Simulation summary

| Formula | Symmetry | Functional | Result |
|---|---|---|---|
| Rb2AgHg2Cl8 | C2/m | r²SCAN+rVV10 | mean vibrational wavenumber of the Rb sublattice 73 cm-1; mean vibrational wavenumber of the Ag sublattice 118 cm-1; mean vibrational wavenumber of the Hg sublattice 66 cm-1; mean vibrational wavenumber of the Cl sublattice 155 cm-1 |
| B2 ScIr | - | DFT-r2SCAN | mean vibrational wavenumber of the Sc sublattice 247 cm-1; mean vibrational wavenumber of the Ir sublattice 117 cm-1 |
| barium tetraborate (BaB4O7) | Pnma | DFT-r2SCAN | mean vibrational wavenumber of the Ba sublattice 115 cm-1; mean vibrational wavenumber of the B sublattice 825 cm-1; mean vibrational wavenumber of the O sublattice 587 cm-1 |
| ScGaAl2S6 | C2/c | DFT-r2SCAN | mean vibrational wavenumber of the Sc sublattice 205 cm-1; mean vibrational wavenumber of the Ga sublattice 125 cm-1; mean vibrational wavenumber of the Al sublattice 324 cm-1; mean vibrational wavenumber of the S sublattice 247 cm-1 |
| ZnRhF6 | R-3 | DFT-r2SCAN | mean vibrational wavenumber of the Zn sublattice 176 cm-1; mean vibrational wavenumber of the Rh sublattice 280 cm-1; mean vibrational wavenumber of the F sublattice 303 cm-1 |
| uranium trisilicide (USi3) | Pm-3m | DFT-r2SCAN | mean vibrational wavenumber of the U sublattice 122 cm-1; mean vibrational wavenumber of the Si sublattice 252 cm-1 |
| VFeRuAl | F-43m | DFT-r2SCAN | centroid of the phonon DOS 263 cm-1; Debye temperature from the mean phonon frequency 504 K; largest gap in the phonon spectrum 47 cm-1; zero-point vibrational energy (ZPVE) 48.8 meV per atom; constant-volume specific heat capacity at 298 K 0.369 J/(g K) |
| LaZrSbO6 | P312 | DFT-r2SCAN | mean vibrational wavenumber of the La sublattice 116 cm-1; mean vibrational wavenumber of the Zr sublattice 222 cm-1; mean vibrational wavenumber of the Sb sublattice 236 cm-1; mean vibrational wavenumber of the O sublattice 426 cm-1 |